Formula	Symmetry	Case	Functional	Result
tricopper arsenide (Cu3As)	#194	(0001) facet	RPBE	O adsorption energy (RPBE) 0.95 eV
BeCdSn2As4 (beryllium cadmium tin arsenide)	#121	(102) facet	RPBE	O adsorption energy (RPBE) -0.05 eV; adsorption energy of CO calculated with the RPBE functional -0.52 eV; RPBE adsorption energy of O relative to that of CO 0.47 eV